First-principles data

compound & space group & method & result \\
\hline
Ca$_2$Au$_3$Ga$_6$ & P$\bar{6}$2m, no. 189 & DFT-r2SCAN & ρλ product along the least favorable axis 29.4 ×10⁻¹⁶ Ω m² \\
Mn$_3$RhPt$_4$ & Cmmm, no. 65 & DFT-r2SCAN & ρλ product along the least favorable axis 15.2 ×10⁻¹⁶ Ω m²; current spin polarisation P 13 % \\
HfTi$_2$Ni$_2$Pd$_2$As$_4$ & Pm, no. 6 & DFT-r2SCAN & ρλ product along the least favorable axis 273 ×10⁻¹⁶ Ω m² \\
La3YAl8 & P3m1 & DFT-r2SCAN & ρλ product along the least favorable axis 19.6 ×10⁻¹⁶ Ω m² \\
NbNi$_{14}$Sn & P4/mmm, no. 123 & DFT-r2SCAN & ρλ product along the least favorable axis 18.0 ×10⁻¹⁶ Ω m²; current spin polarisation P 28 % \\
VW$_5$Mo$_2$ & I4/mmm, no. 139 & DFT-r2SCAN & ρλ product along the least favorable axis 9.19 ×10⁻¹⁶ Ω m² \\
LaCeOs$_2$P$_2$O$_2$ & P4mm, no. 99 & DFT-r2SCAN & ρλ product along the least favorable axis 591 ×10⁻¹⁶ Ω m² \\
Zr$_2$AuIn & Pmmm, no. 47 & DFT-r2SCAN & ρλ product along the least favorable axis 23.3 ×10⁻¹⁶ Ω m² \\
SrMgZn11 & C2/m & DFT-r2SCAN & ρλ product along the least favorable axis 18.2 ×10⁻¹⁶ Ω m² \\
Ti$_2$Cu$_3$ & I4/mmm, no. 139 & DFT-r2SCAN & ρλ product along the least favorable axis 41.9 ×10⁻¹⁶ Ω m² \\
ScTiGe & P4/nmm, no. 129 & DFT-r2SCAN & ρλ product along the least favorable axis 52.7 ×10⁻¹⁶ Ω m² \\
YPd$_7$Zn$_5$ & Imm2, no. 44 & DFT-r2SCAN & ρλ product along the least favorable axis 19.6 ×10⁻¹⁶ Ω m² \\
La4Co3Al16 & P4/mmm & DFT-r2SCAN & ρλ product along the least favorable axis 130 ×10⁻¹⁶ Ω m² \\
Mg$_6$Ir$_5$In & Cmmm, no. 65 & DFT-r2SCAN & ρλ product along the least favorable axis 22.2 ×10⁻¹⁶ Ω m² \\
CaIr$_2$P & I4$_1$/amd, no. 141 & DFT-r2SCAN & ρλ product along the least favorable axis 58.3 ×10⁻¹⁶ Ω m² \\
Y2Co2Sn & C2/c & DFT-r2SCAN & ρλ product along the least favorable axis 42.3 ×10⁻¹⁶ Ω m² \\
InTa$_2$Te$_4$ & Imm2, no. 44 & r2SCAN+rVV10 & ρλ product along the least favorable axis 349 ×10⁻¹⁶ Ω m² \\
Sc4Ru3Si & P4/mmm & DFT-r2SCAN & ρλ product along the least favorable axis 25.1 ×10⁻¹⁶ Ω m² \\
Sc$_4$Ni$_2$AlGe$_4$ & C2/m, no. 12 & DFT-r2SCAN & ρλ product along the least favorable axis 63.9 ×10⁻¹⁶ Ω m² \\
Hf10CuSb5 & I422 & DFT-r2SCAN & ρλ product along the least favorable axis 49.6 ×10⁻¹⁶ Ω m² \\
CaYbC2Br & P-1 & DFT-r2SCAN & ρλ product along the least favorable axis 157 ×10⁻¹⁶ Ω m² \\
V$_4$C$_2$PS & P$\bar{6}$m2, no. 187 & DFT-r2SCAN & ρλ product along the least favorable axis 12.7 ×10⁻¹⁶ Ω m²; current spin polarisation P -1 % \\
Pd$_3$CuSb & P2$_1$/m, no. 11 & DFT-r2SCAN & ρλ product along the least favorable axis 22.5 ×10⁻¹⁶ Ω m² \\
Y2Sc3 & I4/mmm & DFT-r2SCAN & ρλ product along the least favorable axis 58.4 ×10⁻¹⁶ Ω m² \\
YAgZn10 & Pmmm & DFT-r2SCAN & ρλ product along the least favorable axis 18.8 ×10⁻¹⁶ Ω m² \\
Rb$_8$Ru$_3$O$_8$ & C2/m, no. 12 & r2SCAN+rVV10 & ρλ product along the least favorable axis 609 ×10⁻¹⁶ Ω m²; current spin polarisation P -100 % \\
GdZrAu$_2$Ga$_2$ & P$\bar{6}$m2, no. 187 & DFT-r2SCAN & ρλ product along the least favorable axis 23.0 ×10⁻¹⁶ Ω m²; current spin polarisation P 14 % \\
CaScP & I4/mmm, no. 139 & DFT-r2SCAN & ρλ product along the least favorable axis 107 ×10⁻¹⁶ Ω m²; current spin polarisation P 35 % \\
Ni$_6$GeSb & Pmm2, no. 25 & DFT-r2SCAN & ρλ product along the least favorable axis 12.9 ×10⁻¹⁶ Ω m² \\
AuZn$_2$ & I4/mmm, no. 139 & DFT-r2SCAN & ρλ product along the least favorable axis 9.35 ×10⁻¹⁶ Ω m² \\
Zr3NiCu2 & Cmmm & DFT-r2SCAN & ρλ product along the least favorable axis 18.7 ×10⁻¹⁶ Ω m² \\
La6As2Te3S & C2/m & r2SCAN+rVV10 & ρλ product along the least favorable axis 47.1 ×10⁻¹⁶ Ω m² \\